compound	symmetry	method	result
VMnAl	I4mm	r2SCAN + spin-orbit coupling	m$_{orb}$(V) for M ∥ c -0.019 Bohr magnetons; orbital magnetic moment of vanadium with spins along the a axis -0.019 Bohr magnetons
CuCr$_2$S$_4$	Fd-3m	r2SCAN + spin-orbit coupling	orbital magnetic moment of copper with spins along the a axis 0.018 Bohr magnetons; orbital magnetic moment of chromium with spins along the a axis -0.019 Bohr magnetons
V$_6$CrSi	Pm-3	r2SCAN + spin-orbit coupling	orbital magnetic moment of vanadium with spins along the a axis -0.003 Bohr magnetons; orbital magnetic moment of chromium with spins along the a axis -0.017 Bohr magnetons
TiCo$_2$Sn$_2$	Pmmn	r2SCAN + spin-orbit coupling	orbital magnetic moment of titanium with spins along the a axis -0.006 Bohr magnetons; Ti orbital magnetic moment (spin quantization axis along b) -0.003 Bohr magnetons
Y$_2$Cr$_2$C$_3$	C2/m	r2SCAN + spin-orbit coupling	Cr orbital magnetic moment (spin quantization axis along [1 0 −0.95]) -0.014 Bohr magnetons; Cr orbital magnetic moment (spin quantization axis along b) -0.011 Bohr magnetons
V4CoPt5	Pmmm	r2SCAN + spin-orbit coupling	Co orbital magnetic moment (spin quantization axis along b) 0.077 Bohr magnetons; orbital magnetic moment of cobalt with spins along the a axis 0.074 Bohr magnetons
Y$_2$Fe$_3$Ni	R-3m	r2SCAN + spin-orbit coupling	m$_{orb}$(Ni) for M ∥ c 0.049 Bohr magnetons; orbital magnetic moment of nickel with spins along the a axis 0.052 Bohr magnetons
Hf5NbMn6	Immm	r2SCAN + spin-orbit coupling	Nb orbital magnetic moment (spin quantization axis along b) -0.020 Bohr magnetons; orbital magnetic moment of niobium with spins along the a axis -0.023 Bohr magnetons